| formula | space group | method | remark | result |
|---|---|---|---|---|
| hexagonal Y<sub>5</sub>MgAl<sub>3</sub> | P6<sub>3</sub>/mcm | r2SCAN | - | formation enthalpy -0.3 eV/atom |
| KF·2H2O | Pmc21 | r2SCAN+rVV10 and r2SCAN | signs depend on the cell's orientation | e<sub>15</sub> component of the piezoelectric stress tensor -0.06 C/m2; e<sub>24</sub> component of the piezoelectric stress tensor -0.08 C/m2; e<sub>31</sub> component of the piezoelectric stress tensor 0.00 C/m2; e<sub>32</sub> component of the piezoelectric stress tensor -0.07 C/m2; e<sub>33</sub> component of the piezoelectric stress tensor 0.14 C/m2 |